DFT results

compound & space group & method & result \\
\hline
monoclinic GePbSi2C3Sn & Cm & DFT-LDA & unit cell volume (Z = 2) 241.4 Å³; volume per atom 15.09 Å³ \\
trigonal HgMg2SeTe2 & P3m1 & PET-OMAD-S+D3(BJ) (machine-learned potential) & unit cell volume 180.7 Å³; number of formula units Z 1; volume per atom 30.12 Å³ \\
trigonal FeCrIrO6 & P-31c & r2SCAN+U & unit cell volume (18 atoms) 184.5 Å³ \\
LaNi2In & Pmma & r2SCAN meta-GGA & unit cell volume (Z = 2) 154.7 Å³; volume per atom 19.34 Å³ \\